First-principles data

## Ti₆HfAl (P6̄m2, No. 187), +1% equibiaxial strain in (0001), other strain components zero
PBEsol+DMFT results
coefficient of the T-linear term in the electronic heat capacity: 22.184 mJ/(mol K²)

## Sr₂Ru₄CuSb₃ (P4̄m2, No. 115)
PBEsol+DMFT results
coefficient of the T-linear term in the electronic heat capacity: 23.39 mJ/(mol K²)

## Ba₄PtAu (C2/c, No. 15)
r2SCAN+rVV10 results
ΔE_hull: 33 meV per atom
atomisation energy per atom: 3.71 eV/atom
electronic density of states at the Fermi level N(E_F): 0.74 per eV per atom
Sommerfeld parameter γ from the bare DOS at E_F: 10.50 mJ/(mol K²)
density: 5.69 g/cm3
formation energy with SOC: -0.547 eV/atom

## FeNi₃Ga₂ (P3̄m1, No. 164)
DFT (r2SCAN) results
ΔE_hull: 25 meV per atom
atomisation energy per atom: 4.34 eV/atom
electronic density of states at the Fermi level N(E_F): 0.60 per eV per atom
Sommerfeld parameter γ from the bare DOS at E_F: 8.52 mJ/(mol K²)
density: 8.77 g/cm3